Simulation summary

triclinic AgP15 [P-1] by HSE06+SOC => σ/τ (undoped, 900 K) 0.00033 ×10¹⁸ per Ω m s
tetragonal ordered Sn0.25Ge0.25Si0.5 [I-42d] by r2SCAN+SOC (remark: The undoped crystal's own electrons and holes change the coefficient by 10 μV/K or more up to 10¹⁹ per cm³ at 900 K, and the second set's often at heavier doping and lower temperature too. Those values hang on the gap, and on giving electrons and holes the same relaxation time. r2SCAN usually makes a gap too narrow. HSE06 gives these bands a gap of 0.97 eV) => undoped electrical conductivity over relaxation time along the a axis at 600 K 0.010 ×10¹⁸ per Ω m s, undoped electrical conductivity over relaxation time along the a axis at 900 K 0.19 ×10¹⁸ per Ω m s, c-axis electrical conductivity per relaxation time σ/τ of the undoped material at 600 K 0.0076 ×10¹⁸ per Ω m s, c-axis electrical conductivity per relaxation time σ/τ of the undoped material at 900 K 0.16 ×10¹⁸ per Ω m s